Within DFT-r2SCAN, monoclinic Pd2AgSb2 (C2/m, No. 12) is found to have an energy above hull of 96 meV/atom, a cohesive energy of 3.48 eV/atom, a states at Fermi level of 0.34 per eV per atom, an unenhanced Sommerfeld coefficient of 3.95 mJ/(mol K²), a density of 9.19 g/cm³ and a formation energy with spin-orbit coupling of -0.241 eV/atom.
Within DFT-r2SCAN, monoclinic Er2Co3Ge5 (C2/c, No. 15) is found to have an energy above hull of 0.0 meV/atom, a states at Fermi level of 0.40 per eV per atom, an unenhanced Sommerfeld coefficient of 9.4 mJ/(mol K²), a density of 9.20 g/cm³ and a net moment without 4f moments of 1.28 μB per formula unit.
Within DFT-r2SCAN, orthorhombic YbFeON (Pca2_1, No. 29) is found to have an energy above hull of 185 meV/atom, a cohesive energy of 5.16 eV/atom, a states at Fermi level of 0.41 per eV per atom, an unenhanced Sommerfeld coefficient of 3.92 mJ/(mol K²), a density of 7.85 g/cm³ and a formation energy with spin-orbit coupling of -1.596 eV/atom.
Within DFT-r2SCAN, tetragonal BaMgZnSi2 (I-4m2, No. 119) is found to have an energy above hull of 15 meV/atom, a cohesive energy of 3.28 eV/atom, a states at Fermi level of 0.14 per eV per atom, an unenhanced Sommerfeld coefficient of 1.60 mJ/(mol K²) and a density of 4.27 g/cm³.
tetragonal BaSr2Zn6Al3 (P4/mmm, No. 123) was studied in DFT-r2SCAN, where its energy above hull equals 106 meV/atom, its cohesive energy equals 2.29 eV/atom, its states at Fermi level equals 0.46 per eV per atom, its unenhanced Sommerfeld coefficient equals 12.8 mJ/(mol K²) and its density equals 4.73 g/cm³.
tetragonal CaSc2Pd9 (P4/mmm, No. 123) was studied in DFT-r2SCAN, where its energy above hull equals 17 meV/atom, its cohesive energy equals 4.67 eV/atom, its states at Fermi level equals 0.67 per eV per atom, its unenhanced Sommerfeld coefficient equals 19.0 mJ/(mol K²) and its density equals 9.31 g/cm³.
Dy (R-3m) was studied in DFT-r2SCAN, where its energy above hull equals 0.0 meV/atom, its states at Fermi level equals 0.78 per eV per atom, its unenhanced Sommerfeld coefficient equals 1.83 mJ/(mol K²), its density equals 8.45 g/cm³ and its net moment without 4f moments equals 0.00 μB per formula unit. As measured, Dy (P63/mmc) has a Sommerfeld coefficient of 4.5 mJ/(mol K²). As measured, Dy (hcp, P63/mmc) has a density of 8.55 g/cm³ (298 K).
Er2Cr2C3 (C2/m) was studied in DFT-r2SCAN, where its energy above hull equals 0.0 meV/atom, its states at Fermi level equals 0.37 per eV per atom, its unenhanced Sommerfeld coefficient equals 6.09 mJ/(mol K²), its density equals 8.59 g/cm³ and its net moment without 4f moments equals 0.00 μB per formula unit.
tetragonal Ba2Pd4Bi3As (P-4m2, No. 115) was studied in r2SCAN+rVV10, where its energy above hull equals 36 meV/atom, its cohesive energy equals 4.00 eV/atom, its states at Fermi level equals 0.54 per eV per atom, its unenhanced Sommerfeld coefficient equals 12.8 mJ/(mol K²), its density equals 9.37 g/cm³ and its formation energy with spin-orbit coupling equals -0.685 eV/atom.
Within DFT-r2SCAN, monoclinic Y2MnSn2 (C2/m, No. 12) is found to have an energy above hull of 0.0 meV/atom, a cohesive energy of 4.28 eV/atom, a states at Fermi level of 0.30 per eV per atom, an unenhanced Sommerfeld coefficient of 3.55 mJ/(mol K²), a density of 6.25 g/cm³ and a formation energy with spin-orbit coupling of -0.687 eV/atom.
Within r2SCAN+rVV10, hexagonal BaZrSe3 (P63/mmc) is found to have an energy above hull of 76 meV/atom, a cohesive energy of 5.15 eV/atom, a states at Fermi level of 0.04 per eV per atom, an unenhanced Sommerfeld coefficient of 0.50 mJ/(mol K²) and a density of 5.45 g/cm³.
rhombohedral VNiIr2 (R-3m, No. 166) was studied in DFT-r2SCAN, where its energy above hull equals 14 meV/atom, its cohesive energy equals 6.32 eV/atom, its states at Fermi level equals 0.59 per eV per atom, its unenhanced Sommerfeld coefficient equals 5.56 mJ/(mol K²), its density equals 15.71 g/cm³ and its formation energy with spin-orbit coupling equals -0.431 eV/atom.
Within DFT-r2SCAN, tetragonal LaAg12 (I4/mmm, No. 139) is found to have an energy above hull of 24 meV/atom, a cohesive energy of 3.02 eV/atom, a states at Fermi level of 0.31 per eV per atom, an unenhanced Sommerfeld coefficient of 9.4 mJ/(mol K²) and a density of 9.53 g/cm³.
Within r2SCAN+rVV10, tetragonal AgCu2GaTe4 (I-42m, No. 121) is found to have an energy above hull of 36 meV/atom, a cohesive energy of 3.22 eV/atom, a states at Fermi level of 0.61 per eV per atom, an unenhanced Sommerfeld coefficient of 11.60 mJ/(mol K²), a density of 6.25 g/cm³ and a formation energy with spin-orbit coupling of -0.157 eV/atom.
cubic AlTi4Se8 (F-43m, No. 216) was studied in DFT-r2SCAN, where its energy above hull equals 0.0 meV/atom, its cohesive energy equals 4.56 eV/atom, its states at Fermi level equals 0.18 per eV per atom, its unenhanced Sommerfeld coefficient equals 5.6 mJ/(mol K²) and its density equals 4.89 g/cm³.
Gd5Si3C (P63/mcm) was studied in DFT-r2SCAN, where its energy above hull equals 80 meV/atom, its cohesive energy equals 5.26 eV/atom, its states at Fermi level equals 0.61 per eV per atom, its unenhanced Sommerfeld coefficient equals 12.96 mJ/(mol K²) and its density equals 7.11 g/cm³.
hexagonal Zr6CuAl2 (P-62m, No. 189) was studied in DFT-r2SCAN, where its energy above hull equals 33 meV/atom, its cohesive energy equals 5.30 eV/atom, its states at Fermi level equals 1.01 per eV per atom, its unenhanced Sommerfeld coefficient equals 21.42 mJ/(mol K²) and its density equals 5.96 g/cm³.
Within DFT-r2SCAN, orthorhombic Sc2TiNi4Si4 (Immm, No. 71) is found to have an energy above hull of 45 meV/atom, a cohesive energy of 5.35 eV/atom, a states at Fermi level of 0.57 per eV per atom, an unenhanced Sommerfeld coefficient of 14.9 mJ/(mol K²) and a density of 5.36 g/cm³.
Within r2SCAN+rVV10, AuGa2Te4 (P-42m) is found to have an energy above hull of 50 meV/atom, a cohesive energy of 3.09 eV/atom, a states at Fermi level of 0.45 per eV per atom, an unenhanced Sommerfeld coefficient of 7.49 mJ/(mol K²), a density of 6.62 g/cm³ and a formation energy with spin-orbit coupling of -0.244 eV/atom.
Within DFT-r2SCAN, rhombohedral SrCa2Cu2Ge2 (R-3m, No. 166) is found to have an energy above hull of 60 meV/atom, a cohesive energy of 3.55 eV/atom, a states at Fermi level of 0.32 per eV per atom, an unenhanced Sommerfeld coefficient of 5.25 mJ/(mol K²) and a density of 4.44 g/cm³.
orthorhombic Hf2TiFe (Imm2, No. 44) was studied in DFT-r2SCAN, where its energy above hull equals 78 meV/atom, its cohesive energy equals 5.55 eV/atom, its states at Fermi level equals 0.71 per eV per atom, its unenhanced Sommerfeld coefficient equals 6.72 mJ/(mol K²), its density equals 10.8 g/cm³ and its formation energy with spin-orbit coupling equals -0.044 eV/atom.
Within DFT-r2SCAN, tetragonal Nb2Co2Ir (P4/mbm, No. 127) is found to have an energy above hull of 54 meV/atom, a cohesive energy of 6.15 eV/atom, a states at Fermi level of 0.42 per eV per atom, an unenhanced Sommerfeld coefficient of 4.90 mJ/(mol K²), a density of 11.67 g/cm³ and a formation energy with spin-orbit coupling of -0.262 eV/atom.
tetragonal AgCu2InS4 (I-42m, No. 121) was studied in DFT-r2SCAN, where its energy above hull equals 52 meV/atom, its cohesive energy equals 3.49 eV/atom, its states at Fermi level equals 0.78 per eV per atom, its unenhanced Sommerfeld coefficient equals 14.72 mJ/(mol K²) and its density equals 4.83 g/cm³.
Within DFT-r2SCAN, cubic NbCoRuGa (F-43m, No. 216) is found to have an energy above hull of 67 meV/atom, a cohesive energy of 5.47 eV/atom, a states at Fermi level of 0.36 per eV per atom, an unenhanced Sommerfeld coefficient of 3.40 mJ/(mol K²) and a density of 9.56 g/cm³.